Computed values

- rhombohedral MgZn4Se3Te2 [R3m]: hybrid DFT (HSE06) cell volume (hexagonal axes) 786.8 Å³, number of atoms in the cell 30
- trigonal Ni11Ir [P-3m1]: DFT (r2SCAN) cell volume (Z = 1) 132.5 Å³